Computed values

Cs2UBr2Cl4 (I4/mmm)
functional: r²SCAN+U
sizes of spin moments (with spin-orbit coupling, U): 1.73 μB
net spin moment (with spin-orbit coupling): 1.88 μB per formula unit

plutonium oxychloride (R-3m)
functional: r²SCAN+rVV10
sizes of spin moments (with spin-orbit coupling, Pu): 4.17 μB

CaCo4Sb12 (Im-3)
functional: r²SCAN
sizes of spin moments (with spin-orbit coupling, Co): 0.50 μB
net spin moment (with spin-orbit coupling): 1.77 μB per formula unit

NaPu3Br8 (R-3m)
functional: r²SCAN+rVV10
sizes of spin moments (with spin-orbit coupling, Pu): 5.14 μB
net spin moment (with spin-orbit coupling): 16.58 μB per formula unit

TiVWAl (F-43m)
functional: r²SCAN
sizes of spin moments (with spin-orbit coupling, Ti): 0.63 μB
sizes of spin moments (with spin-orbit coupling, V): 1.23 μB
sizes of spin moments (with spin-orbit coupling, W): 0.31 μB
net spin moment (with spin-orbit coupling): 0.15 μB per formula unit

Pb2AuNpO8 (C2/m)
functional: r²SCAN
sizes of spin moments (with spin-orbit coupling, Np): 0.83 μB
net spin moment (with spin-orbit coupling): 0.99 μB per formula unit

AmMg2H6 (P4/mmm)
functional: r²SCAN
sizes of spin moments (with spin-orbit coupling, Am): 5.85 μB

Na3Rh2US6 (C2/m)
functional: r²SCAN
sizes of spin moments (with spin-orbit coupling, U): 1.82 μB

FrFe(CO3)2 (R-3)
functional: r²SCAN+U
sizes of spin moments (with spin-orbit coupling, Fe): 4.05 μB

FrGdHgSe3 (Cmcm)
functional: r²SCAN+rVV10
sizes of spin moments (with spin-orbit coupling, Gd): 6.96 μB

Ac2CdRuO6 (P21/c)
functional: r²SCAN
sizes of spin moments (with spin-orbit coupling, Ru): 1.15 μB
net spin moment (with spin-orbit coupling): 1.99 μB per formula unit

MnNi2Pt9 (P4/mmm)
functional: r²SCAN
sizes of spin moments (with spin-orbit coupling, Mn): 4.03 μB
sizes of spin moments (with spin-orbit coupling, Ni): 0.95 μB
sizes of spin moments (with spin-orbit coupling, Pt): 0.19 μB
net spin moment (with spin-orbit coupling): 7.50 μB per formula unit

KCuAuBr6 (P1)
functional: r²SCAN+rVV10
sizes of spin moments (with spin-orbit coupling, Cu): 0.48 μB

TlEuMo2O8 (Pbcn)
functional: r²SCAN
sizes of spin moments (with spin-orbit coupling, Eu): 5.91 μB
net spin moment (with spin-orbit coupling): 5.98 μB per formula unit

Sc2FeSn2 (C2/m)
functional: r²SCAN
sizes of spin moments (with spin-orbit coupling, Fe): 2.55 μB

Ag3NpCl7 (Cm)
functional: r²SCAN+rVV10
sizes of spin moments (with spin-orbit coupling, Np): 2.73 μB
net spin moment (with spin-orbit coupling): 2.87 μB per formula unit

TlNiF6 (P-1)
functional: r²SCAN+U
sizes of spin moments (with spin-orbit coupling, Ni): 0.94 μB
net spin moment (with spin-orbit coupling): 1.00 μB per formula unit

Mg2MnTeO6 (R3)
functional: r²SCAN+U
sizes of spin moments (with spin-orbit coupling, Mn): 4.16 μB

Fe2PtCl8 (C2/m)
functional: r²SCAN+U+rVV10
sizes of spin moments (with spin-orbit coupling, Fe): 3.84 μB
sizes of spin moments (with spin-orbit coupling, Cl): 0.14 μB

FeRh9Ir2 (P4/mmm)
functional: r²SCAN
sizes of spin moments (with spin-orbit coupling, Fe): 3.36 μB

CrRu2Ir (Pnma)
functional: r²SCAN
sizes of spin moments (with spin-orbit coupling, Cr): 2.11 μB

AgBiCo2F8 (Cmmm)
functional: r²SCAN+U
sizes of spin moments (with spin-orbit coupling, Co): 2.63 μB

Pu2O2Cl (P-3m1)
functional: r²SCAN
sizes of spin moments (with spin-orbit coupling, Pu): 4.37 μB

Cm2CBr2 (P-3m1)
functional: r²SCAN+rVV10
sizes of spin moments (with spin-orbit coupling, Cm): 6.42 μB
sizes of spin moments (with spin-orbit coupling, C): 0.25 μB
net spin moment (with spin-orbit coupling): 13.66 μB per formula unit

MoPt6Ga (P4/mmm)
functional: r²SCAN
sizes of spin moments (with spin-orbit coupling, Mo): 0.91 μB
net spin moment (with spin-orbit coupling): 1.18 μB per formula unit

Na3Y2USe6 (C2/m)
functional: r²SCAN+rVV10
sizes of spin moments (with spin-orbit coupling, U): 2.54 μB
net spin moment (with spin-orbit coupling): 2.88 μB per formula unit

TiAu4 (Immm)
functional: r²SCAN
sizes of spin moments (with spin-orbit coupling, Ti): 0.64 μB
net spin moment (with spin-orbit coupling): 0.79 μB per formula unit

Zr3CoIr2Ga2Al (Amm2)
functional: r²SCAN
sizes of spin moments (with spin-orbit coupling, Co): 0.93 μB
net spin moment (with spin-orbit coupling): 0.75 μB per formula unit

Rb4HgPu3S8 (R-3m)
functional: r²SCAN+rVV10
sizes of spin moments (with spin-orbit coupling, Pu): 4.33 μB
net spin moment (with spin-orbit coupling): 13.54 μB per formula unit

NiRuRhIr (R3m)
functional: r²SCAN
sizes of spin moments (with spin-orbit coupling, Ni): 0.65 μB
sizes of spin moments (with spin-orbit coupling, Rh): 0.20 μB

V2Te3 (C2/m)
functional: r²SCAN+rVV10
sizes of spin moments (with spin-orbit coupling, V): 2.18 μB

Ta3VSe8 (R-3m)
functional: r²SCAN+rVV10
sizes of spin moments (with spin-orbit coupling, V): 1.90 μB